HISS predicts that InGaAl₃P₅ in Imm2 (+1% biaxial strain in the (001) plane, other dimensions held) has a theoretical energy gap of 2.60 eV. a thermal average over PBEsol's bands (fitted to HSE06's, with spin-orbit coupling) gives Th2CO2 in P-3m1 (carriers: both) a HSE06 conductivity effective mass of electrons of 0.643 m0 and a conductivity effective mass of holes from the HSE06 band structure of 2.075 m0. r²SCAN predicts that PtBiTe in Pmn2₁ (+2.4% uniaxial strain along [001], other dimensions held) has a density of states N(E) averaged over approximately EF ± 0.2 eV of 0.522 states/eV per atom, an E(ε) − E(0) of 6.731 meV atom⁻¹ and a uniaxial normal stress (compression negative) of 3.255 GPa. SOGGA11 gives a Mg_Ti center in TiPt₇ in C2/m (1 in 4) (remark: doubtful: it includes the strain energy of another functional's geometry) a ΔE_sub of 1.12 eV. r2SCAN+SOC predicts that Cs₂Li₂B₂P₄O₁₅ in P1̄ has a hole-band spin splitting of 0.00 meV, an α (VB spin splitting) of 0.00 eV Å, a conduction-band spin splitting Δc of 0.00 meV and a conduction-band spin-splitting coefficient α of 0.00 eV Å. r²SCAN gives Zr₅VAu₂ in P4̄m2 a Zr–Zr nearest-neighbor distance of 2.67 Å, a NN Zr–V separation of 2.73 Å and a NN Zr–Au separation of 3.01 Å. HSE06+SOC predicts that electrons in CsCl-type LiAg in Pm-3m has a Seebeck coefficient at 900 K and a carrier concentration of 1e+18 cm⁻³ of -8 μV K⁻¹, a Seebeck coefficient at 900 K and a carrier concentration of 1e+19 cm⁻³ of -8 μV K⁻¹, a Seebeck coefficient at 900 K and a carrier concentration of 1e+20 cm⁻³ of -8 μV K⁻¹ and a Seebeck coefficient at 900 K and a carrier concentration of 1e+21 cm⁻³ of -8 μV K⁻¹. r²SCAN gives SrHgAs₂O₇ in P1̄ an electron DOS effective mass of 0.41 m0, a CB effective density of states at room temperature of 6.5e+18 cm⁻³, an energy offset of the second conduction band from the first of 1.87 eV, a mh* of 2.9 m0, a valence-band density-of-states effective mass of 7.0 m0 and an effective valence band density of states (300 K) of 4.6e+20 cm⁻³. r2SCAN+rVV10 shifted to the HSE06 gap predicts that CaY₂Se₄ in Cmcm has a theoretical energy difference ΔE (absorption onset minus band gap) of 0.75 eV, an absorption threshold for vertical transitions at α = 10 μm⁻¹ of 3.14 eV, a linear absorption coefficient (direct transitions, 589 nm) of 0.00 per μm and an ideal solar cell efficiency η (thickness L = 0.5 μm, direct absorption) of 9.1 %. r²SCAN predicts that Na₂TaNbSe₄ in P6̄m2 has an electron DOS effective mass of 2.0 m0, a CB effective density of states at room temperature of 7.1e+19 cm⁻³, an energy offset of the second conduction band from the first of 0.61 eV, a mh* of 0.75 m0, a valence-band density-of-states effective mass of 0.78 m0 and an effective valence band density of states (300 K) of 1.7e+19 cm⁻³. r2SCAN+rVV10 predicts that Sr₆In₂ON in Fm3̄m has a bulk modulus K of 43 GPa. r²SCAN predicts that Ga₄Al₂O₉ in P3̄c1 has a shear modulus of elasticity of 119 GPa, an elastic modulus (E) of 308 GPa, a Poisson's ratio of 0.29, a volumetric mass density of 5.70 g cm⁻³, a hydrostatic bulk modulus of 241 GPa and a universal anisotropic index of 0.29.